{"compound": "BaSrGa4", "space_group": "P6/mmm, #191", "method": "rMS-RPBEl", "remark": "doubtful: it includes the strain energy of another functional's geometry", "formation energy [eV per atom]": -0.49}
{"compound": "C4H17B11", "space_group": "P2_1/m, #11", "method": "r²SCAN+rVV10", "formation energy [eV per atom]": -0.10}
{"compound": "PdGe12Si16P3", "space_group": "P1, #1", "method": "r2SCAN", "formation energy [eV per atom]": 0.01}
{"compound": "TiIr3O8", "space_group": "R-3, #148", "method": "PBEsol", "formation energy [eV per atom]": -1.33}
{"compound": "LiAgZnGeTe4", "space_group": "I-4", "method": "MS-PBEl", "remark": "doubtful: it includes the strain energy of another functional's geometry", "formation energy [eV per atom]": -0.34}
{"compound": "Sr39LaCu15CdO64", "space_group": "C2, #5", "method": "r2SCAN", "formation energy [eV per atom]": -2.29}
{"compound": "La7Ag8ZrO16", "space_group": "Cm, #8", "method": "r2SCAN", "formation energy [eV per atom]": -2.34}
{"compound": "Fe3Rh4Ga", "space_group": "P4_2/mmc, #131", "method": "r2SCAN", "formation energy [eV per atom]": -0.38}
{"compound": "GaAlS2", "space_group": "R3m, #160", "method": "r²SCAN+rVV10", "formation energy [eV per atom]": -0.90}
{"compound": "NiPd3Au3Al", "space_group": "Ama2, #40", "method": "PBEsol", "formation energy [eV per atom]": -0.32}
{"compound": "Mg5RhAg4", "space_group": "P4/mmm, #123", "method": "r2SCAN", "formation energy [eV per atom]": -0.28}
{"compound": "TaMoCo6", "space_group": "Pmm2", "method": "r2SCAN", "formation energy [eV per atom]": 0.03}
{"compound": "TaNb3Fe8", "space_group": "R3m", "system": "spins ferromagnetic", "method": "HSE06", "formation energy [eV per atom]": 0.04}
{"compound": "CaP6N12H4", "space_group": "Cmce, #64", "method": "r2SCAN", "formation energy [eV per atom]": -0.68}
{"compound": "PdTl2F6", "space_group": "P-3m1", "method": "r2SCAN", "formation energy [eV per atom]": -1.82}
{"compound": "Y5Ga2Al", "space_group": "I4/mcm, #140", "method": "r2SCAN", "formation energy [eV per atom]": -0.53}
{"compound": "Y2Ni4GaGe3", "space_group": "P-4m2, #115", "method": "r2SCAN", "formation energy [eV per atom]": -0.72}
{"compound": "Fr2KTlBr6", "space_group": "Fm-3m, #225", "method": "r²SCAN+rVV10", "formation energy [eV per atom]": -1.46}
{"compound": "Ti3AlB4N2", "space_group": "P63/mmc", "method": "r2SCAN", "formation energy [eV per atom]": -1.28}
{"compound": "orthorhombic-II ZrO2", "method": "LDA", "remark": "doubtful: it includes the strain energy of another functional's geometry", "formation energy [eV per atom]": -3.92, "experiment": "ZrO2 (phase not stated): formation enthalpy -1100.6 kJ/mol, or -3.8023 eV/atom (298 K)"}
{"compound": "C13H15FO2", "space_group": "P-1, #2", "method": "r²SCAN+rVV10", "formation energy [eV per atom]": -0.24}
{"compound": "Li2CaMgBr6", "space_group": "R3", "method": "SevenNet-l3i5 (machine-learned potential)", "formation energy [eV per atom]": -1.73}
{"compound": "C14H12Br2O2", "space_group": "P-1", "method": "r²SCAN+rVV10", "formation energy [eV per atom]": -0.16}
{"compound": "Li4Ni3Sn5O16", "space_group": "P1", "method": "r²SCAN+U", "formation energy [eV per atom]": -1.80}